- SrRu₂Ge₂ [I4/mmm, No. 139]: PBEsol+DMFT electronic specific heat coefficient C_el/T 5.405 mJ/(mol K²)
- ordered ZnSnAs₁.₅P₀.₅ [C2, No. 5]: r²SCAN+rVV10 vibrational contribution to the entropy at 50 K 17.6 J/(mol K), vibrational contribution to the entropy at 100 K 49.2 J/(mol K), vibrational contribution to the entropy at 200 K 100.8 J/(mol K), vibrational contribution to the entropy at 298 K 136.8 J/(mol K), vibrational contribution to the entropy at 600 K 203.6 J/(mol K), vibrational contribution to the entropy at 1000 K 254.0 J/(mol K)
- CoGe2 [C2/m]: DFT-r2SCAN energy above hull (E_hull) 115 meV/atom, cohesion energy 4.12 eV atom⁻¹, DOS(E_F) 0.50 per eV per atom, γ_band 3.51 mJ/(mol K²), ρ 7.92 g/cm³; vs measured: CoGe2 (face-centered orthorhombic): density = 7.5 g/cm³
- Mg₄Cu₂Zn₃ [C2/m, No. 12]: DFT-r2SCAN energy above hull (E_hull) 92 meV/atom, cohesion energy 2.20 eV atom⁻¹, DOS(E_F) 0.26 per eV per atom, γ_band 5.58 mJ/(mol K²), ρ 4.63 g/cm³
- V₂Al [I4/mmm, No. 139]: PET-OMAD-S (machine-learned potential) lowest q = 0 optical phonon frequency ν_opt (minus sign if imaginary) 260.0 1/cm, directionally averaged linear coefficient of thermal expansion (CTE) at 300 K 7.238 ×10⁻⁶ K⁻¹, thermodynamic Grüneisen parameter γ_th at 300 K 1.158, C_P(T = 300 K) 67.74 J/(mol K), entropy at 298.15 K 75.42 J/(mol K)
- YFeGe [I4/mmm], (100) surface, 4.0 Å film: PBEsol+DMFT electronic specific heat coefficient C_el/T 27.231 mJ/(mol K²)
- mückeite (BiCuNiS₃): DFT-r2SCAN heat capacity C_v at 50 K 41.4 J/(mol K), heat capacity C_v at 100 K 81.0 J/(mol K), heat capacity C_v at 200 K 122.4 J/(mol K), heat capacity C_v at 298 K 136.2 J/(mol K), heat capacity C_v at 600 K 145.8 J/(mol K), heat capacity C_v at 1000 K 148.2 J/(mol K)
- LaYAuZn [F-43m]: DFT-r2SCAN energy above hull (E_hull) 69 meV/atom, cohesion energy 3.81 eV atom⁻¹, DOS(E_F) 0.60 per eV per atom, γ_band 5.68 mJ/(mol K²), ρ 8.16 g/cm³, ΔH_f (incl. SOC) -0.590 eV atom⁻¹
- Ba3Pd4Si4 [Immm]: DFT-r2SCAN energy above hull (E_hull) 107 meV/atom, cohesion energy 4.43 eV atom⁻¹, DOS(E_F) 0.53 per eV per atom, γ_band 13.9 mJ/(mol K²), ρ 6.28 g/cm³
- melt-quenched amorphous ZrNiTaP (atomic ratio Zr:Ni:Ta:P = 77:9:6:8): DFT-r2SCAN (remark: a learned potential made the glass) vibrational entropy at 300 K 4.47 k_B per atom, ZPVE 27.3 meV/atom
- alpha-cesium hydrogen fluoride (CsHF2): DFT-r2SCAN vibrational contribution to the entropy at 50 K 26.4 J/(mol K), vibrational contribution to the entropy at 100 K 59.6 J/(mol K), vibrational contribution to the entropy at 200 K 102.4 J/(mol K), vibrational contribution to the entropy at 298 K 129.6 J/(mol K), vibrational contribution to the entropy at 600 K 184.0 J/(mol K), vibrational contribution to the entropy at 1000 K 229.6 J/(mol K); vs measured: standard entropy = 135 J/(mol K) (298 K)
- MoSi2-type Ti₂Pd [I4/mmm, No. 139]: PBEsol+DMFT electronic specific heat coefficient C_el/T 5.064 mJ/(mol K²)
- Ba₅Rh [Pmma, No. 51]: DFT-r2SCAN energy above hull (E_hull) 92 meV/atom, cohesion energy 2.69 eV atom⁻¹, DOS(E_F) 0.77 per eV per atom, γ_band 10.98 mJ/(mol K²), ρ 4.30 g/cm³
- La₂In [Pnma, No. 62]: DFT-r2SCAN energy above hull (E_hull) 4 meV/atom, cohesion energy 3.91 eV atom⁻¹, DOS(E_F) 0.98 per eV per atom, γ_band 6.96 mJ/(mol K²), ρ 6.53 g/cm³
- CaGe(BO3)2 [R-3]: DFT-r2SCAN vibrational contribution to the entropy at 50 K 4 J/(mol K), vibrational contribution to the entropy at 100 K 24 J/(mol K), vibrational contribution to the entropy at 200 K 78 J/(mol K), vibrational contribution to the entropy at 298 K 131 J/(mol K), vibrational contribution to the entropy at 600 K 259 J/(mol K), vibrational contribution to the entropy at 1000 K 372 J/(mol K)
- glassy SbTeSe (atomic ratio Sb:Te:Se = 40:28:32): r²SCAN+rVV10 (remark: a learned potential made the glass) vibrational entropy at 300 K 5.76 k_B per atom, ZPVE 19.2 meV/atom
- Y₁₀Sn₃Te₃ [P-62m, No. 189]: DFT-r2SCAN energy above hull (E_hull) 36 meV/atom, cohesion energy 4.60 eV atom⁻¹, DOS(E_F) 0.54 per eV per atom, γ_band 20.2 mJ/(mol K²), ρ 6.05 g/cm³, ΔH_f (incl. SOC) -0.987 eV atom⁻¹
- glassy Hf₂₀.₂Al₁₂.₈Zr₂.₅O₆₄.₅: r²SCAN+rVV10 (remark: a learned potential made the glass) vibrational entropy at 300 K 2.15 k_B per atom, ZPVE 75.1 meV/atom
- Ti₂Rh₆B [Fm-3m, No. 225]: DFT-r2SCAN heat capacity C_v at 50 K 44.1 J/(mol K), heat capacity C_v at 100 K 121.5 J/(mol K), heat capacity C_v at 200 K 179.1 J/(mol K), heat capacity C_v at 298 K 198.9 J/(mol K), heat capacity C_v at 600 K 216.9 J/(mol K), heat capacity C_v at 1000 K 221.4 J/(mol K)
- MgPt₂ [I4₁/amd, No. 141]: DFT-r2SCAN energy above hull (E_hull) 0.0 meV/atom, cohesion energy 5.08 eV atom⁻¹, DOS(E_F) 0.37 per eV per atom, γ_band 2.58 mJ/(mol K²), ρ 14.93 g/cm³, ΔH_f (incl. SOC) -0.688 eV atom⁻¹
- Sr₃Zn₃Al [C2/m, No. 12]: DFT-r2SCAN energy above hull (E_hull) 13 meV/atom, cohesion energy 2.14 eV atom⁻¹, DOS(E_F) 0.64 per eV per atom, γ_band 10.50 mJ/(mol K²), ρ 4.08 g/cm³
- Y10Sb3Te3 [P-62m]: r²SCAN+rVV10 energy above hull (E_hull) 39 meV/atom, cohesion energy 4.83 eV atom⁻¹, DOS(E_F) 0.47 per eV per atom, γ_band 17.6 mJ/(mol K²), ρ 6.26 g/cm³, ΔH_f (incl. SOC) -1.122 eV atom⁻¹
- PtAg₅Zn₆ [Immm, No. 71]: DFT-r2SCAN energy above hull (E_hull) 34 meV/atom, cohesion energy 2.55 eV atom⁻¹, DOS(E_F) 0.25 per eV per atom, γ_band 7.0 mJ/(mol K²), ρ 10.19 g/cm³, ΔH_f (incl. SOC) -0.135 eV atom⁻¹
- Zr₂TiAg₃ [P4/mmm, No. 123], on the lattice of Zr2TiZn3: PBEsol+DMFT electronic specific heat coefficient C_el/T 30.114 mJ/(mol K²)